Computed values

We ran BEEF-vdW on GaLaNPt (P4/nmm, No. 129) and found that its volume of the conventional unit cell is 145.5 Å³ and its number of formula units Z is 2.
We ran PBE0 on titanium(II) bromide (TiBr2) (P-3m1, No. 164) and found that its unit-cell volume (3 atoms) is 93.57 Å³.